N-type carriers in Ta3S2 (Aem2) was studied in r²SCAN + SOC (remark: The undoped crystal's own electrons and holes change the coefficient by 10 μV/K or more up to 10²⁰ per cm³ at 300 K, up to 10²⁰ at 600 K and up to 10²¹ at 900 K, and the second set's often at heavier doping and lower temperature too. Those values, of which some even have their sign reversed, hang on the overlap, and on giving electrons and holes the same relaxation time. r2SCAN can close a real gap. HSE06 gives these bands no gap), where its S at carrier concentration 1e+18 cm⁻³ and T = 900 K equals 13 μV/K, its S at carrier concentration 1e+19 cm⁻³ and T = 900 K equals 12 μV/K, its S at carrier concentration 1e+20 cm⁻³ and T = 900 K equals -4 μV/K and its S at carrier concentration 1e+21 cm⁻³ and T = 900 K equals -56 μV/K. Within HSE06 + SOC, hole-type charge carriers in ZrTe5 (Cmcm) is found to have a S at carrier concentration 1e+18 cm⁻³ and T = 900 K of -48 μV/K and a S at carrier concentration 1e+20 cm⁻³ and T = 900 K of 135 μV/K. Electrons in Zn4OS3 (P-43m) was studied in r²SCAN + SOC, where its S at carrier concentration 1e+18 cm⁻³ and T = 900 K equals -439 μV/K, its S at carrier concentration 1e+19 cm⁻³ and T = 900 K equals -247 μV/K and its S at carrier concentration 1e+20 cm⁻³ and T = 900 K equals -101 μV/K.